Simulation summary

r²SCAN run on SrZnOSe in P63mc (remark: signs depend on the cell's orientation) finished: Pockels tensor component r33 (electronic part) = 1.25 pm/V, Pockels tensor component r51 (electronic part) = 0.16 pm/V, Pockels tensor component r13 (electronic part) = 0.13 pm/V
r²SCAN run on Cu2CdSiSe2S2 in #5 (remark: signs depend on the cell's orientation) finished: Pockels tensor component r32 (electronic part) = 0.99 pm/V, Pockels tensor component r43 (electronic part) = 1.01 pm/V, Pockels tensor component r12 (electronic part) = -0.59 pm/V, Pockels tensor component r63 (electronic part) = 0.62 pm/V, Pockels tensor component r52 (electronic part) = 0.61 pm/V, Pockels tensor component r61 (electronic part) = -0.58 pm/V
r2SCAN and r2SCAN+rVV10 run on AgAlTeS in #9 (remark: signs depend on the cell's orientation) finished: Pockels tensor component r42 (electronic part) = -1.61 pm/V, Pockels tensor component r51 (electronic part) = 1.44 pm/V, Pockels tensor component r13 (electronic part) = 1.37 pm/V, Pockels tensor component r23 (electronic part) = -1.53 pm/V, Pockels tensor component r53 (electronic part) = 1.30 pm/V, Pockels tensor component r31 (electronic part) = 1.30 pm/V
r²SCAN run on LiMgAlF6 in P321 (remark: signs depend on the cell's orientation) finished: Pockels tensor component r41 (electronic part) = 0.00 pm/V, Pockels tensor component r11 (electronic part) = -0.02 pm/V